First-principles data

According to vdW-DF2, Cd4SeSPo2 [I-4] has a cell volume V of 577.9 Å³ and a number of atoms in the cell of 16.
At the r²SCAN level, Ta3Fe2OsSb3 [I-4m2] shows a cell volume V (18 atoms) of 326.5 Å³ and a volume per atom of 18.14 Å³.
At the PBEsol level, In2Al2AsPBi2 [Cmm2] shows a cell volume V of 463.7 Å³ and a number of formula units Z of 2.
At the r²SCAN level, PbO2 [Pnnm] shows a cell volume V of 84.58 Å³ and a number of formula units Z of 2.
According to PBEsol, TiCrAs [P-62m] has a cell volume V of 122.5 Å³ and a number of formula units Z of 3.
At the r²SCAN level, In3Zr9N10 [P-3m1] shows a cell volume V (Z = 1) of 308.2 Å³ and a volume per atom of 14.01 Å³.
According to HSE06, NaSnSb [P6_3mc] has a cell volume V (Z = 2) of 192.2 Å³.
According to r²SCAN, VO(OH)2 [C2/c] has a cell volume V of 203.3 Å³ and a number of formula units Z of 4.